## AgBr3Hg (space group Cc)
r2SCAN results
volume of the conventional unit cell: 633.4 Å³
number of formula units Z: 4

## Sc2GeS (space group R-3m)
r2SCAN results
conventional cell volume (hexagonal axes): 233.8 Å³
number of atoms in the cell: 12

## NdPS (space group Pnma)
r2SCAN results
conventional cell volume (24 atoms): 529.9 Å³

## NaI (space group Fm-3m)
SevenNet-0 (machine-learned potential) results
unit cell volume (Z = 4): 276.3 Å³
volume per atom: 34.54 Å³

## Ge5Si5Sn4 (space group R3m)
PBEsol results
unit cell volume (hexagonal axes): 1048 Å³
number of atoms in the cell: 42

## Ba4Bi3FeO12 (space group Im-3m)
r²SCAN+U results
unit cell volume: 616.4 Å³
number of atoms in the cell: 40

## CsPb (space group Pm-3m)
PBE results
unit cell volume: 129.8 Å³
number of formula units Z: 1
volume per atom: 64.90 Å³

## GaPt5 (space group C2/m)
r2SCAN results
cell volume V (Z = 2): 181.2 Å³

## Zr26Pd27Sn27 (space group F-43m)
r2SCAN results
cell volume V (320 atoms): 6934 Å³

## HfSi4Zr3 (space group Pm)
LDA results
unit cell volume: 134.5 Å³
number of atoms in the cell: 8

## IrY8Zn2 (space group C2/m)
PET-MAD-S 1.6 (machine-learned potential) results
cell volume V (22 atoms): 580.4 Å³

## LiPbRuTa (space group F-43m)
rMS-RPBEl results
cell volume (16 atoms): 259.6 Å³

## PbAlAsO6 (space group P312)
r²SCAN+rVV10 results
cell volume: 93.78 Å³
number of atoms in the cell: 9

## BiGeSe2Y4 (space group P2/m)
PET-OMAD-S (machine-learned potential) results
unit-cell volume (8 atoms): 202.4 Å³

## In3Au4Zn (space group P4/mmm)
PBEsol results
cell volume: 149.5 Å³
number of formula units Z: 1
volume per atom: 18.69 Å³

## O8PbRb2Se2 (space group R-3m)
WC results
volume of the unit cell (hexagonal axes): 635.8 Å³
number of formula units Z: 3